DFT results

## Au7 V1 in Fm-3m
DFT-PBEsol results
volume of the unit cell: 537.8 Å³
number of atoms in the cell: 32

## Cl6 Cr1 Sc1 in C2
r²SCAN+U+rVV10 results
unit-cell volume (16 atoms): 383.0 Å³

## SiGe7 in Pmm2
DFT-PBE results
cell volume V (16 atoms): 375.5 Å³

## CdSn3O4 in P3m1
AM05 results
unit cell volume: 150.0 Å³
number of formula units Z: 1